Computed values

When In₃TlAs₂P₂ (Cmm2, #35) is calculated with r²SCAN, the volume of the unit cell is 441.3 Å³, the number of atoms in the cell is 16 and the volume per atom is 27.58 Å³.

We ran mBEEF on SnTi₆Te₂ (P6̄2m, #189) and found that its volume of the unit cell is 167.6 Å³, its number of formula units Z is 1 and its volume per atom is 18.62 Å³.

When Nb₃Al (triniobium aluminide) (Cmcm, #63) is calculated with r²SCAN, the volume of the unit cell (16 atoms) is 279.0 Å³.

We ran r²SCAN on Sr6NbO8 (Fm-3m) and found that its volume of the unit cell is 1030 Å³, its number of atoms in the cell is 60 and its volume per atom is 17.17 Å³.

We ran r²SCAN on L12 triiron aluminide (Pm3̄m, #221) and found that its volume of the unit cell (Z = 1) is 48.36 Å³.

When KO₃ (potassium ozonide) (I4/mcm, #140) is calculated with GGA-PBE, the volume of the unit cell (Z = 8) is 559.1 Å³.

We ran r²SCAN on Pd2Cu3Hg2 (Cmmm) and found that its volume of the unit cell is 217.1 Å³ and its number of formula units Z is 2.

When RuTi₂Si₂ (P4/mbm, #127) is calculated with r²SCAN, the volume of the unit cell (10 atoms) is 145.4 Å³.

We ran optB86b-vdW on Ta₂Ba₃Se₉ (P2₁/c, #14) and found that its volume of the unit cell (56 atoms) is 1576 Å³ and its volume per atom is 28.14 Å³.

We ran r²SCAN on K2CdO2 (Pbcn) and found that its volume of the unit cell (Z = 4) is 381.4 Å³.

We ran r²SCAN on Zn₃AuLa (I4mm, #107) and found that its volume of the unit cell is 200.8 Å³ and its number of atoms in the cell is 10.

We ran r2SCAN+rVV10 on La₄BaTe₅ (C2/m, #12) and found that its volume of the unit cell (Z = 2) is 703.8 Å³ and its volume per atom is 35.19 Å³.